Calculated properties

| formula | symmetry | case | functional | mean nearest-neighbour (NN) distance of titanium for a coordination number of 14 [Å] |
|---|---|---|---|---|
| TaTiRu2 | Pmma, #51 | periodic 1/1 multilayer | DFT (r2SCAN) | 2.892 |